Calculated properties

crystal & symmetry & case & functional & result \\
\hline
ZnAg3Sr2 & Fmmm & Ba_Sr center (next to 8 Ag and 4 Zn), 1 in every 12 substituted & r2SCAN & cell parameter a 8.420 Å; lattice parameter b 9.342 Å; unit-cell parameter c 16.23 Å; average distance from the dopant site to its 12 nearest neighbors 3.461 Å; ΔV/V (per-atom volumes) 0.930 % \\
La6SnGe2Te3 & C2/m & - & r²SCAN+rVV10 & La 5d partial density of states at the Fermi level per eV per La atom 0.11; La 4f partial density of states at the Fermi level per eV per La atom 0.019; Sn 5s partial density of states at the Fermi level per eV per Sn atom 0.00; Sn 5p partial density of states at the Fermi level per eV per Sn atom 0.24; Ge 4s partial density of states at the Fermi level per eV per Ge atom 0.00; Ge 4p partial density of states at the Fermi level per eV per Ge atom 0.088 \\
Sn3PdRh2Y3 & P-62m & - & r2SCAN & volume 21.2 A^3/atom \\
C24H32FeN8O4 & P-1 & - & r²SCAN+rVV10 & B0 20 GPa \\